| Formula | Space group | Theory | Result |
|---|---|---|---|
| Co2 Hf1 Lu1 | Fm-3m | r2SCAN | cell volume V (Z = 4) 265.0 Å³ |
| S2 Se2 Sr5 Te1 | Immm | PBEsol | cell volume V 597.5 Å³; number of formula units Z 2; volume per atom 29.87 Å³ |
| B2 Be1 O14 Si3 Sr4 | P1 | r2SCAN | unit cell volume 283.7 Å³; number of atoms in the cell 24 |
| Ge3 In1 N5 | Pca2<sub>1</sub> | r2SCAN | unit-cell volume 470.9 Å³; number of formula units Z 4 |
| Co1 Ga3 Y4 | Pmm2 | r2SCAN | cell volume V (8 atoms) 185.1 Å³ |
| 15R-zinc(II) sulfide | - | PBE | unit-cell volume (hexagonal axes) 616.5 Å³; number of formula units Z 15 |
| Cd3 S2 Se2 Sn1 | Pmm2 | r2SCAN | unit cell volume 181.4 Å³; number of atoms in the cell 8 |
| TiS<sub>2</sub> (titanium(IV) sulfide) | R3m | r2SCAN+D3(BJ) | unit cell volume (hexagonal axes) 172.0 Å³; number of atoms in the cell 9 |